Computed values

Formula, Symmetry, Case, Functional, Remark, Result
cubic ordered In0.875Al0.125P, F-43m, "substitutional O impurity at the P site, atomic position 16e: 0.88, 0.88, 0.88", HSE06 hybrid DFT, -, ε(+1/0) − E_v 1.27 eV; E_c − ε(+1/0) 0.42 eV; ε(0/-1) − E_v 1.60 eV; E_c − ε(0/-1) 0.10 eV
monoclinic BBaBiS4, C2/m, substitutional Cr impurity at the Bi site, HSE06 hybrid DFT, -, ε(+3/+2) − E_v 0.31 eV; E_c − ε(+3/+2) 2.47 eV; ε(+2/0) − E_v 1.17 eV; E_c − ε(+2/0) 1.61 eV; ε(0/-1) − E_v 1.39 eV; E_c − ε(0/-1) 1.40 eV
Hf2N2S, Immm, interstitial N, r2SCAN with HSE06 band edges, -, ε(0/-1) − E_v 1.02 eV; E_c − ε(0/-1) 2.18 eV; ε(-1/-3) − E_v 2.89 eV; E_c − ε(-1/-3) 0.32 eV
AgCu2NbSe4, P-42m, Gd on Ag's site, r2SCAN+rVV10 with HSE06 band edges, 4f levels left out, ε(+1/0) − E_v 1.32 eV; E_c − ε(+1/0) 0.70 eV; ε(0/-1) − E_v 1.87 eV
amorphous ZnSnO3, -, "interstitial Cl, mean over sites", HSE06 hybrid DFT, this method failed its lab check; a learned potential made the glass, ε(+1/0) − E_v 2.05 eV; E_c − ε(+1/0) 0.46 eV; ε(0/-1) − E_v 1.28 eV; E_c − ε(0/-1) 1.22 eV; ε(+1/-1) − E_v 1.66 eV; E_c − ε(+1/-1) 0.84 eV
cubic Y3ScO6 (yttrium scandium oxide), Ia-3, interstitial H, r2SCAN with HSE06 band edges, further charges may be stable, ε(+1/-1) − E_v 3.43 eV; E_c − ε(+1/-1) 1.94 eV
orthorhombic perovskite strontium zirconate, Pnma, vacancy on the Sr sublattice, r2SCAN with HSE06 band edges, further charges may be stable, ε(+2/-1) − E_v 0.73 eV; E_c − ε(+2/-1) 4.58 eV; ε(-1/-2) − E_v 1.02 eV; E_c − ε(-1/-2) 4.29 eV
orthorhombic aluminum molybdate, -, interstitial H, r2SCAN with HSE06 band edges, -, ε(+1/0) − E_v 3.85 eV; E_c − ε(+1/0) 1.44 eV; ε(0/-1) − E_v 4.78 eV; E_c − ε(0/-1) 0.50 eV
orthorhombic Zn7P10 (zinc phosphide), Fdd2, "vacancy on the Zn sublattice, crystallographic site 16b, atomic coordinates (0.11, 0.29, 0.67)", HSE06 hybrid DFT, further charges may be stable, ε(-1/-2) − E_v 0.82 eV; E_c − ε(-1/-2) 1.29 eV
rhombohedral holmium aluminum borate (HoAl3(BO3)4), R32, vacancy on the Ho sublattice, r2SCAN with HSE06 band edges, 4f levels left out, ε(-2/-3) − E_v 2.78 eV; E_c − ε(-2/-3) 4.74 eV
trigonal AgZnAlF6 (silver zinc aluminum fluoride), P-31c, substitutional In impurity at the Zn site, HSE06 hybrid DFT, further charges may be stable, ε(+1/-1) − E_v 3.25 eV; E_c − ε(+1/-1) 1.39 eV
diamond cubic Si, Fd-3m, vacancy of Si next to interstitial Li, r2SCAN meta-GGA, the atom fills the vacancy, ε(+1/0) − E_v 0.00 eV; ε(0/-1) − E_v 0.50 eV; ε(-1/-2) − E_v 0.77 eV
m-zirconia, -, defect pair of a substitutional Ga impurity at the Zr site and a substitutional Ge impurity at the Zr site, HSE06 hybrid DFT, the host may rearrange around Ga_Zr–Ge_Zr(+1); a level of Ga_Zr–Ge_Zr may be missing, ε(+1/0) − E_v 0.70 eV; E_c − ε(+1/0) 4.51 eV
tetragonal AgMg2InSe4 (silver magnesium indium selenide), I-42m, substitutional Sr impurity at the Ag site, r2SCAN+rVV10 with HSE06 band edges, -, ε(+1/0) − E_v 2.18 eV; E_c − ε(+1/0) 0.04 eV
Sc3GaTe6, Cmc21, "Sc vacancy, site 8b at 0.18 0.4 0.11", r2SCAN+rVV10 with HSE06 band edges, -, ε(+1/-1) − E_v 0.25 eV; E_c − ε(+1/-1) 0.80 eV; ε(-1/-3) − E_v 0.47 eV; E_c − ε(-1/-3) 0.58 eV
monoclinic La5NO2S4, C2/m, "substitutional C impurity at the O site, 4i position, fractional coordinates 0.5, 0, 0.09", HSE06 hybrid DFT, -, ε(-1/-2) − E_v 1.62 eV; E_c − ε(-1/-2) 0.65 eV
orthorhombic ordered Hg0.5Cd0.5S, Pna2_1, substitutional La impurity at the Hg site, r2SCAN+rVV10 with HSE06 band edges, -, ε(+1/0) − E_v 1.31 eV; E_c − ε(+1/0) 0.01 eV
monoclinic H3KO8Se2, P2_1/c, H self-interstitial, r2SCAN with HSE06 band edges, -, ε(0/-1) − E_v 2.94 eV; E_c − ε(0/-1) 2.89 eV
Zn3O(SO4)2, P21/m, interstitial Zn, HSE06 hybrid DFT, further charges may be stable, ε(+2/0) − E_v 3.61 eV; E_c − ε(+2/0) 2.00 eV
orthorhombic ZnGaAlO4 (zinc gallium aluminum oxide), Imma, "substitutional N impurity at the O site, 8i position, fractional coordinates 0.23, 0.25, 0.02", DD-RSH-CAM, further charges may be stable, ε(+3/+2) − E_v 1.63 eV; E_c − ε(+3/+2) 5.15 eV; ε(+2/0) − E_v 2.37 eV; E_c − ε(+2/0) 4.41 eV; ε(0/-1) − E_v 3.24 eV; E_c − ε(0/-1) 3.54 eV
orthorhombic B2CsO6Ta, Pmn2_1, "vacancy on the O sublattice, on the 2a site, fractional coordinates 0, 0.04, 0.38", HSE06 hybrid DFT, further charges may be stable, ε(+2/+1) − E_v 4.33 eV; E_c − ε(+2/+1) 0.60 eV
orthorhombic vanadium pentoxide (V2O5), Cmcm, "substitutional F impurity at the O site, 8f lattice site located at 0, 0.04, 0.12", DD-RSH-CAM, -, ε(+1/0) − E_v 2.25 eV; E_c − ε(+1/0) 3.12 eV
monoclinic hafnium oxide, -, defect pair of a substitutional Ti impurity at the Hf site and interstitial H, HSE06 hybrid DFT, -, ε(+1/0) − E_v 3.33 eV; E_c − ε(+1/0) 2.36 eV; ε(0/-2) − E_v 4.39 eV; E_c − ε(0/-2) 1.30 eV; ε(-2/-3) − E_v 5.48 eV; E_c − ε(-2/-3) 0.20 eV
tetragonal ordered CdSe0.5S0.5, P-4m2, interstitial H, DD-RSH-CAM, further charges may be stable, ε(+1/-1) − E_v 2.22 eV; E_c − ε(+1/-1) 0.04 eV